Simulation summary

AgGeInSe$_{4}$ in I$\bar{4}$ | DFT (r2SCAN) | net spin moment: 0.00 μ_B/atom
Cr$_{2}$Ga$_{4}$Sc in I4/mmm | DFT (r2SCAN) | net spin moment: 0.00 μ_B/atom
BCoNi in Fdd2, (0 1 0) surface, 4.6 Å slab | PBEsol+SOC | net spin moment: 0.23 μ_B/atom
K3Cr2VTe6 in C2/m | r²SCAN+rVV10 | net spin moment: 0.67 μ_B/atom
Ca2VO3 in Immm | r²SCAN+U | net spin moment: 0.00 μ_B/atom
Ag$_{2}$CdS$_{4}$Sn in Pmn2$_{1}$ | DFT (r2SCAN) | net spin moment: 0.00 μ_B/atom
wurtsalt N$_{2}$ZnZr | hybrid DFT (HSE06) | net spin moment: 0.00 μ_B/atom
O$_{12}$Si$_{5}$Ti in P2 | r²SCAN+U | net spin moment: 0.00 μ_B/atom
Co2PdSiO4 in Fmm2 | LDA+U | net spin moment: 0.75 μ_B/atom
NiO$_{8}$PbS$_{2}$ in C2/m | r²SCAN+U | net spin moment: 0.00 μ_B/atom
CrF$_{4}$K in Cmcm | r²SCAN+U | net spin moment: 0.00 μ_B/atom
BaNi in Cmcm | DFT (r2SCAN) (remark: the magnetic order is undecided) | net spin moment: 0.00 μ_B/atom
Br$_{6}$K$_{4}$Mg in R$\bar{3}$c | DFT (r2SCAN) | net spin moment: 0.00 μ_B/atom
Ba$_{5}$O$_{14}$V$_{5}$ in C2 | r²SCAN+U | net spin moment: 0.29 μ_B/atom
Np(PO4)F in P21/c | DFT (r2SCAN) | net spin moment: 0.00 μ_B/atom
Os$_{2}$Ta in I4$_{1}$/amd | DFT (r2SCAN) | net spin moment: 0.00 μ_B/atom
CdMg$_{2}$O$_{4}$Zn in Pmn2$_{1}$ | DFT (r2SCAN) | net spin moment: 0.00 μ_B/atom
MgO$_{6}$PdV$_{2}$ in C2/m | r²SCAN+U (remark: the magnetic order is undecided) | net spin moment: 0.03 μ_B/atom
CaFe$_{4}$O$_{7}$Ra in Cc | r²SCAN+U | net spin moment: 0.00 μ_B/atom
LiAg3Ir2O6 in C2/m | DFT (r2SCAN) | net spin moment: 0.17 μ_B/atom
Rb$_{3}$Te$_{4}$U in P2/c | r²SCAN+rVV10 | net spin moment: 0.00 μ_B/atom
Cr$_{7}$Mo$_{6}$ in R$\bar{3}$m | DFT (r2SCAN) | net spin moment: 0.00 μ_B/atom
Bi$_{2}$Po$_{2}$Te in R3m | r²SCAN+rVV10 | net spin moment: 0.00 μ_B/atom
gamma′-Co$_{3}$Ti | rSCAN (remark: doubtful) | net spin moment: 0.70 μ_B/atom